Calculated properties

WC gives 2H-zinc(II) selenide a volume of the unit cell of 91.93 Å³ and a number of formula units Z of 2. GGA-PBE predicts that tetragonal YSc2GaN4 (space group P4mm) has a volume of the unit cell (8 atoms) of 97.86 Å³. revTPSS gives 2H-germanium a volume of the unit cell of 92.74 Å³, a number of atoms in the cell of 4 and a volume per atom of 23.18 Å³. PET-OMAD-S (machine-learned potential) gives orthorhombic SrMg2Bi2 (space group Fmmm) a volume of the unit cell (20 atoms) of 604.7 Å³. r2SCAN+rVV10 gives tetragonal KAuC2 (space group P4_2/mmc) a volume of the unit cell (8 atoms) of 188.7 Å³ and a volume per atom of 23.58 Å³. PBE+D3(BJ) gives tetragonal In2AsSb (space group P-4m2) a volume of the unit cell of 127.7 Å³ and a number of formula units Z of 1. r2SCAN+U+rVV10 gives monoclinic Co2(TeO3)Cl2 (space group P2_1/m) a volume of the unit cell of 263.4 Å³ and a number of formula units Z of 2. r2SCAN+rVV10 predicts that rhombohedral potassium hexachloroniobate(V) (space group R-3) has a volume of the unit cell (hexagonal axes, Z = 3) of 681.4 Å³. GGA-PBEsol predicts that orthorhombic Cd3HgTe4 (space group Amm2) has a volume of the unit cell of 549.0 Å³ and a number of atoms in the cell of 16. MS2 gives GaAl5PAs5 (space group P3m1) a volume of the unit cell of 270.5 Å³ and a number of formula units Z of 1. PET-OMAD-S (machine-learned potential) predicts that V6C3O (space group R3) has a volume of the unit cell (hexagonal axes) of 296.9 Å³ and a number of formula units Z of 3. rVV10 gives monoclinic Sb2SeS3 (space group Cm) a volume of the unit cell of 613.4 Å³ and a number of formula units Z of 4. r²SCAN gives ThMn2Al2Si (space group Cmmm) a volume of the unit cell of 206.8 Å³ and a number of formula units Z of 2. r2SCAN+rVV10 predicts that orthorhombic La(CN2)F (space group Cmcm) has a volume of the unit cell (Z = 4) of 262.2 Å³. GGA-PBEsol predicts that hcp holmium has a volume of the unit cell (2 atoms) of 59.24 Å³ and a volume per atom of 29.62 Å³. GGA-PBEsol gives Al3PAs2 (space group I-4m2) a volume of the unit cell of 264.9 Å³ and a number of formula units Z of 2. HSE06+D3 gives A15 V3Si (space group Pm-3n) a volume of the unit cell (Z = 2) of 95.76 Å³. SevenNet-l3i5 (machine-learned potential) predicts that tetragonal La2NiZrO6 (space group P4/mmm) has a volume of the unit cell (10 atoms) of 134.1 Å³ and a volume per atom of 13.41 Å³. PBEsol+D3 gives CsPo (space group P63/mmc) a volume of the unit cell of 209.7 Å³, a number of formula units Z of 2 and a volume per atom of 52.44 Å³. r²SCAN predicts that tetragonal zinc silicon nitride (space group P-4m2) has a volume of the unit cell of 40.72 Å³ and a number of formula units Z of 1. HSE06 gives BaCa3Sr4Cd8 (space group R3m) a volume of the unit cell (hexagonal axes, 48 atoms) of 1799 Å³. vdW-DF-cx gives K2Na2SSe (space group P4mm) a volume of the unit cell of 165.9 Å³, a number of formula units Z of 1 and a volume per atom of 27.65 Å³. PET-MAD-S 1.6 (machine-learned potential) predicts that orthorhombic ScInN2 (space group Pmmn) has a volume of the unit cell of 95.43 Å³, a number of formula units Z of 2 and a volume per atom of 11.93 Å³. MACE-MPA-0 (machine-learned potential) predicts that hexagonal VCr3B8 (space group P6/mmm) has a volume of the unit cell of 90.85 Å³ and a number of atoms in the cell of 12. r²SCAN predicts that HAlS2 (space group R3m) has a volume of the unit cell (hexagonal axes, 12 atoms) of 202.6 Å³ and a volume per atom of 16.89 Å³. GFN1-xTB (tight binding) gives rhombohedral Mo3S5Se (space group R3) (remark: doubtful: it relaxed to a cell whose proportions differ from the given one's by over 8%) a volume of the unit cell (hexagonal axes) of 514.1 Å³ and a number of formula units Z of 3. PET-OMat-S (machine-learned potential) predicts that WMo2Ni2 (space group C2/m) has a volume of the unit cell (Z = 2) of 138.8 Å³. HSE06 gives BaPd4O8 (space group R-3m) a volume of the unit cell (hexagonal axes, 39 atoms) of 624.8 Å³ and a volume per atom of 16.02 Å³. r²SCAN gives orthorhombic mercury(II) sulfate (space group Pmn2_1) a volume of the unit cell (12 atoms) of 154.1 Å³. LAK predicts that cubic Pd2ZrGa (space group Fm-3m) has a volume of the unit cell of 277.4 Å³ and a number of formula units Z of 4. PET-OMat-S (machine-learned potential) gives Ti2GaAl (space group P4/mmm) a volume of the unit cell of 64.03 Å³, a number of formula units Z of 1 and a volume per atom of 16.01 Å³. r²SCAN gives tetragonal CuBe2AlS4 (space group I-4) a volume of the unit cell of 260.5 Å³ and a number of formula units Z of 2.